triclinic SnAl2CuSiAs5 in P1
functional: r²SCAN
total spin moment per formula unit: 0.00 μB

Co3Pt2Ni3 in P-4m2
functional: PW91
remark: another spin order may be lower
total spin moment per formula unit: 8.24 μB

monoclinic gallium(III) telluride (Ga2Te3) in Cc
functional: HSE06
total spin moment per formula unit: 0.00 μB

orthorhombic Si3PCl in Pmn2_1
functional: r2SCAN+rVV10
total spin moment per formula unit: 0.00 μB

hexagonal Ga4Ti5 in P6_3/mcm
functional: r²SCAN
remark: the magnetic order is undecided
total spin moment per formula unit: 2.45 μB

Y3CF3 in R-3
functional: r²SCAN
total spin moment per formula unit: 0.27 μB

perovskite samarium chromite
functional: revPBE
remark: in its own antiferromagnetic order; 4f moments left out
total spin moment per formula unit: 0.00 μB

orthorhombic CaCrO4·H2O in Pbca
functional: PBE0
total spin moment per formula unit: 0.00 μB